DFT results

Q: What does HISS give for monoclinic AgP3O8 (110) (space group C2/m) (4.1 Å slab)?
A: The computed smallest direct gap is 6.059 eV.

Q: What does DFT-r2SCAN give for Sr3Ga4 (space group Cmcm)?
A: The ħω_p (intraband, unscreened) is 2.84 eV, the lowest principal unscreened plasma frequency is 1.61 eV, the ħω of the lowest plasmon is 11.31 eV, the plasmonic quality factor −ε_1/ε_2 at 633 nm is 0.28, the solar energy absorption of an opaque layer is 40 % and the visible light transmission (VLT) through a 10 nm film is 29 %.

Q: What does AMSET without the carriers' screening of phonons (r2SCAN's bands fitted to HSE06's, with spin-orbit coupling) give for half-Heusler ScNiSb (temperature: 300, bands: hse06, carriers: holes, doping: 19)?
A: The AMSET-predicted Seebeck coefficient α at n_h = 10¹⁹ cm⁻³ and T = 300 K is 254 uV/K, the AMSET-calculated p-type power factor maximized over carrier concentration at room temperature is 27.8 μW/(cm K²), the p-type PF_max (AMSET, best axis, 300 K) is 27.8 μW/(cm K²), the thermoelectric power factor (PF) anisotropy ratio, best/worst axis, with hole doping optimized for the best axis (AMSET, T = 300 K) is 1.0 and the maximum p-type thermoelectric figure of merit at room temperature (assumed κ_L) is 0.54.

Q: What does DFT-r2SCAN give for Hf2Nb2Au (space group I4/mmm)?
A: The plasma frequency ω_p is 4.63 eV, the square root of the mean-square Fermi velocity is 4.54 ×10⁵ m/s, the ρ_0λ product is 10.7 ×10⁻¹⁶ Ω m², the lowest plasma frequency ω_p is 3.73 eV, the highest plasma frequency ω_p in any direction is 5.02 eV and the ρλ along the most favorable axis is 8.99 ×10⁻¹⁶ Ω m².

Q: What does DFT-PBEsol give for Cs substituting for Ba (9-fold site) in Ba3SrPt2O9 (space group P-3m1) (1 in 6)?
A: The energy of substitution is 3.93 eV.

Task: estimate the DFT-r2SCAN result for orthorhombic RbLuMnTe3 (space group Cmcm).
Answer: critical temperature for antiferromagnetic order 112 K, magnetic ordering temperature in the mean-field approximation 227 K, paramagnetic Curie temperature θ_p -276 K, magnon energy bandwidth 27 meV, maximum spin wave speed c_max 18 km/s and magnon velocity (minimum) 0.25 km/s

Task: estimate the DFT-r2SCAN result for orthorhombic Y4CS2 (space group Cmmm).
Answer: incompressibility 82 GPa

Q: What does r2SCAN with HSE06 band edges give for the point defect Fe_La in triclinic lanthanum disilicate (space group P1) (1a site at x = 0.06, y = 0.53, z = 0.48, growth conditions giving the lowest defect formation energy) (remark: further charges may be stable)?
A: The energy of formation for net charge -1 with the electron chemical potential at the VBM is 4.39 eV, the energy of formation for net charge -2 with the electron chemical potential at the VBM is 9.62 eV and the energy of formation for net charge -3 with the electron chemical potential at the VBM is 15.96 eV.

Task: estimate the DFT-PBEsol result for hexagonal NdAuIn (space group P-62m).
Answer: E_form -0.77 eV/atom

Task: estimate the r2SCAN with HSE06 band edges result for the point defect Ti_Sn in tetragonal TiSn2O4 (space group P4_2/mbc) (defect formation energy minimized over growth conditions) (remark: further charges may be stable).
Answer: energy of formation for net charge +1 with the electron chemical potential at the VBM 1.14 eV

Task: estimate the r2SCAN+rVV10 result for TiSnTe3 (space group Pnma).
Answer: Ti 3d orbital occupancy per atom 2.7, centroid of the occupied Ti 3d PDOS (E_F = 0) -2.50 eV, Sn 5s orbital occupancy per atom 1.8, centroid of the occupied Sn 5s PDOS (E_F = 0) -6.30 eV, Sn 5p orbital occupancy per atom 2.0 and Te 5s orbital occupancy per atom 1.8

Q: What does r2SCAN+rVV10 give for C10H9AuBrNS (space group P-1)?
A: The hole effective mass m_h* at 5° from [010] is 2.0 m₀, the hole effective mass m_h* at 21° from the (100) normal is 6.5 m₀ and the hole effective mass at 15° from [10−1] is 16 m₀.